DFT results

DFT-r2SCAN run on rhombohedral Sb₂(SO₄)₃ (R3̄) finished: shortest S–O bond length = 1.45 Å, shortest Sb–O bond length = 2.07 Å